r2SCAN+U predicts that LaVO3 (Pnma) has a unit cell volume (Z = 4) of 243.4 Å³.

PET-MAD-S 1.6 (machine-learned potential) predicts that monoclinic Li1 Pt1 Sc1 (#11) has a unit cell volume (Z = 2) of 102.2 Å³ and a volume per atom of 17.03 Å³.

PET-OMat-S (machine-learned potential) gives rhombohedral C2 Cr1 Ti1 (#166) a unit cell volume (hexagonal axes) of 111.5 Å³ and a number of atoms in the cell of 12.

r²SCAN predicts that tetragonal Zn1 Zr2 (#139) has a unit cell volume (Z = 2) of 122.4 Å³.

DFT-LDA predicts that TiN (titanium(III) nitride) has a unit cell volume of 73.24 Å³ and a number of atoms in the cell of 8.

MEAM (force field) predicts that tetragonal Co2 Fe3 Ni1 (#99) has a unit cell volume of 68.67 Å³ and a number of atoms in the cell of 6.

r2SCAN+rVV10 gives CsLiTlSb (R3m) a unit cell volume (hexagonal axes) of 423.0 Å³, a number of formula units Z of 3 and a volume per atom of 35.25 Å³.

r²SCAN gives monoclinic La1 Na3 S6 U2 (#12) a unit cell volume of 590.4 Å³ and a number of atoms in the cell of 24.